Computed values

Zr6Ni7Sn6 [P-4m2, tetragonal]
functional: r2SCAN
unit cell volume: 347.7 Å³
number of formula units Z: 1

antifluorite Be2C
functional: PBEsol
unit cell volume (Z = 4): 81.47 Å³

LaPtNiGa [R3m]
functional: r²SCAN+rVV10
unit cell volume (hexagonal axes): 233.6 Å³
number of formula units Z: 3
volume per atom: 19.47 Å³

Fe3Co2Pt [P-3m1, trigonal]
functional: PBEsol
unit cell volume: 71.26 Å³
number of formula units Z: 1